[PBE+D3(BJ)] VGaTe₄ (space group P2/m): net moment per formula unit = 0.00 μB
[PBEsol] NiFe₂ (space group Fm3̄m) (remark: another spin order may be lower): total spin moment per formula unit = 6.33 μB
[r2SCAN] Sc3PbN (space group Pm-3m): magnetic moment = 0.00 μB/formula unit
[PBE+U] MoCo₃Cu₂O₈ (space group R3̄m) (remark: another spin order may be lower): magnetic moment per formula unit = 7.0 μB
[HSEsol] TiZrFe₂Bi₂Pb₂O₁₂ (space group C2) (remark: not the ground state): total spin moment = 10.0 μB per formula unit
[r2SCAN] Fe₂PuSi₂ (space group C2/m): total moment μ_tot = 0.00 μB per formula unit
[r2SCAN] Nb7Mo2O9 (space group P4/mmm): net moment = 0.00 μB/formula unit
[r2SCAN] Sr₃K₂Br₈ (space group C2/m): magnetic moment = 0.00 μB per formula unit
[r2SCAN+rVV10] NiCs₂I₆ (space group Fm3̄m): total spin moment = 2.00 μB/formula unit
[r2SCAN+rVV10] SnPbK₄Ge₂ (space group I4̄): magnetic moment = 0.00 μB/formula unit
[optB88-vdW] haydeeite (Cu₃MgO₆H₆Cl₂): magnetic moment per formula unit = 3.00 μB
[r2SCAN] BiY₄Sb₃ (space group R3̄m): magnetic moment = 0.00 μB per formula unit
[r2SCAN] Hf3AlC (space group Cmcm): magnetic moment = 0.00 μB/formula unit
[r2SCAN+D4] CuLuSe₂ (space group P2/m): total magnetic moment = 0.00 μB per formula unit
[PBE] GaTeCl (space group Pnnm): total spin moment = 0.00 μB per formula unit
[r2SCAN] Dy₂BaTe₄ (space group Pnma) (remark: 4f moments left out): net magnetic moment = 0.00 μB per formula unit
[HSE06] Hg3(AsO4)2 (space group Cmce): net moment per formula unit = 0.00 μB
[r2SCAN] Sr3Au (space group R-3): total magnetic moment = 0.35 μB per formula unit
[r2SCAN] BaNaSF (space group P4/nmm): total moment μ_tot = 0.00 μB per formula unit
[PBEsol] BiPrTe₂Cl₂ (space group P4mm) (remark: another spin order may be lower): magnetic moment = 2.00 μB per formula unit
[r2SCAN] PbPdSb (space group F4̄3m): total magnetic moment = 0.00 μB/formula unit
[r2SCAN+rVV10] SnSc₂O₅ (space group Pbcn): net moment = 0.00 μB/formula unit
[HSE06] Ga₈Sr₈O₁₉ (space group Cm): magnetic moment per formula unit = 0.00 μB
[rVV10+U+SOC] IrSi₄O₁₀ (space group P4/ncc) (remark: another spin order may be lower): total spin moment per formula unit = 2.70 μB
[r2SCAN] TlOsCl6 (space group F-43m): total spin moment per formula unit = 0.00 μB
[r2SCAN] Gd2NbO5 (space group P4/n) (remark: the magnetic order is undecided): total magnetic moment per formula unit = 0.00 μB
[vdW-DF-C09] FeW₃ (space group R3̄m) (remark: another spin order may be lower): magnetic moment per formula unit = 2.16 μB
[HSE06] NaRuO3 (space group R-3c): magnetic moment per formula unit = 0.00 μB
[PBEsol] 1T-PtSe2 (space group P-3m1): net moment m per formula unit = 0.00 μB
[r2SCAN+rVV10] Ba6RhBi2 (space group P-62m): net magnetic moment = 0.00 μB per formula unit
[r2SCAN] Fe4Ge3 (space group C2/m) (remark: the magnetic order is undecided): magnetic moment per formula unit = 0.18 μB
[r2SCAN+U] Cr₆O₁₁ (space group P1̄): magnetic moment per formula unit = 14.00 μB